Calculated properties

1. H6MgSr2 in P-3m1, #164, (01-11)-oriented surface, top layer 2 H, then H, from the bulk band edges: r2SCAN E_vac − E_CBM 1.7 eV
2. RhSSb in P2_13, #198, (100)-oriented surface, top layer SbS, then Rh, from the bulk band edges: HSE06 E_vac − E_CBM 4.2 eV
3. Al2MgO4 in Cmcm, #63, (001)-oriented surface, top layer half a plane of O, then Al, from the bulk band edges: HSE06 E_vac − E_CBM 1.2 eV
4. CsAgCl2 in P4/nmm, (100) surface, 9.9 Å film: HSEsol E_vac − E_CBM 2.6 eV
5. Bi2O9SrTa2 in I4/mmm, #139, (001)-oriented surface, top layer 2 O, then Ta, from the bulk band edges: HSE06 E_vac − E_CBM 3.9 eV [expt.: Bi2O9SrTa2 (Cmc21): surface electron affinity 3.4 eV (film, XPS)]
6. chalcopyrite CuGaSe2, (102)-oriented surface, top layer CuGaSe2, then CuGaSe2, from the bulk band edges: HSE06 E_vac − E_CBM 4.2 eV [expt.: CuGaSe2 (I-42d): surface electron affinity 4 eV]
7. Ag3P7Sn in P2_1/m, #11, (001)-oriented surface, top layer 3 Ag, then 3 P, from the bulk band edges: HSE06 E_vac − E_CBM 3.8 eV
8. As3HSr5 in P6_3/mcm, #193, (10-10)-oriented surface, top layer As, then Sr, from the bulk band edges: r2SCAN+rVV10 E_vac − E_CBM 3.0 eV
9. CrPSe3 in P2_1/m, #11, (001)-oriented surface, top layer PSe, then 2 Se, from the bulk band edges: HSE06 E_vac − E_CBM 4.4 eV
10. BaBi2O4 in C2/m, #12, (201)-oriented surface, top layer Bi, then O, from the bulk band edges: HSE06 E_vac − E_CBM 1.3 eV
11. CsI5Rb4 in Immm, #71, (100)-oriented surface, 7.8 Å thick: r2SCAN E_vac − E_CBM 1.4 eV
12. Sr2La2CoW2O12 in R-3m, (0001) surface, ending in Sr over 3 O, from the bulk band edges: HSE06 E_vac − E_CBM 1.7 eV
13. Se6Sn2Te in C2/m, #12, (40-1)-oriented surface, top layer Se, then Te, from the bulk band edges: r2SCAN+rVV10 E_vac − E_CBM 5.2 eV
14. Ca3MnNiO6 in R-3c, #167, (02-21)-oriented surface, top layer O (out of CaNiO2), then O and Ca, from the bulk band edges: r2SCAN+U E_vac − E_CBM 2.5 eV
15. NaSnBr3, Cl substituting for Br (next to 3 Na and 3 Sn) in a sheet, 1 in 12: vdW-DF3-opt1 E_vac − E_CBM 4.2 eV
16. BaMg2O3 in Immm, #71, (011)-oriented surface, top layer half a plane of Ba, then O, from the bulk band edges: HSE06 E_vac − E_CBM -0.6 eV
17. GaNaO2, (010)-cut slab, t ≈ 7 Å, outermost Na atoms replaced with Cu: PBEsol E_vac − E_CBM 4.2 eV
18. Ba3CaSb2O9 in C2/c, (100) surface, ending in half a plane of O over half a plane of O and O, from the bulk band edges: HSE06 E_vac − E_CBM 1.7 eV
19. Sr2YCu2GaO7 in Ima2, (310) surface, ending in Cu over Ga, from the bulk band edges: r2SCAN E_vac − E_CBM 3.9 eV
20. AuCaTe3Y in P2_1/m, #11, (10-1)-oriented surface, top layer Ca, then Te, from the bulk band edges: HSE06 E_vac − E_CBM 3.3 eV
21. Cl3MnTl in Pnma, #62, (010)-oriented surface, 5.6 Å thick: HSE06 E_vac − E_CBM 2.9 eV
22. As4Be2GeSi in I-4, #82, (110)-oriented surface, top layer BeGeAs2, then As, from the bulk band edges: HSE06 E_vac − E_CBM 4.2 eV
23. F4MgSr in Cmcm, #63, (001)-oriented surface, top layer half a plane of F, then SrMgF, from the bulk band edges: HSE06 E_vac − E_CBM 0.9 eV
24. B2Ba2O5 in P2_1/c, #14, (100)-oriented surface, top layer O, then Ba and O, from the bulk band edges: HSE06 E_vac − E_CBM -0.5 eV
25. SrTiSb2 in R-3m, (11-20) surface, 4.1 Å film: HSEsol (remark: doubtful: this k-mesh is coarse for a metal) E_vac − E_CBM 3.2 eV
26. InS in I4/mmm, #139, (110)-oriented surface, top layer InS, then InS, from the bulk band edges: HSE06 E_vac − E_CBM 4.3 eV
27. O6P2Sr in P2_1/c, #14, (011)-oriented surface, top layer O, then PO2, from the bulk band edges: HSE06 E_vac − E_CBM 1.7 eV
28. Bi2OSF2 in Pmc21, (110) surface, 3.4 Å film: PBEsol E_vac − E_CBM 4.1 eV
29. AlAs2Ga5P4 in Cm, #8, (010)-oriented surface, 5.8 Å thick: HSE06 E_vac − E_CBM 4.8 eV
30. As3Be2Ge2P in C2, #5, (110)-oriented surface, top layer half a plane of As, then Be, As and Ge, from the bulk band edges: r2SCAN E_vac − E_CBM 3.7 eV
31. AgBi2FS3 in P2_1/m, #11, (010)-oriented surface, 5.9 Å thick: r2SCAN+D4 E_vac − E_CBM 4.1 eV
32. MgCd2ZnSe4 in I-4, (110) surface, ending in Se over MgCd, from the bulk band edges: r2SCAN+rVV10 E_vac − E_CBM 4.3 eV